Fe3C-type Pt₃Si (010) by r²SCAN -> surface energy 1.66 J/m²